Computed values

At the r²SCAN level, CsSrAu4 [P6/mmm, #191] shows a net spin moment of 0.0 Bohr magnetons per atom.
According to r²SCAN, Cs2Li2TiO4 [P-1] has a net spin moment of 0.0 Bohr magnetons per atom.
According to r²SCAN, NH4SnI3 [R3m] has a net spin moment of 0.0 Bohr magnetons per atom.
At the r²SCAN level, YSnGe [Cmcm, #63] shows a net spin moment of 0.0 Bohr magnetons per atom.
According to r²SCAN, Li5Ca [P6/mmm, #191] has a net spin moment of 0.0 Bohr magnetons per atom.
According to HSE, BaCuScTe3 [Cmcm, #63] has a net spin moment of 0.0 Bohr magnetons per atom.
At the r2SCAN+rVV10 level, EuPo [Fm-3m] shows a net spin moment of 3.5 Bohr magnetons per atom.
At the r²SCAN level, Sr3Ga2As4 [C2/c] shows a net spin moment of 0.0 Bohr magnetons per atom.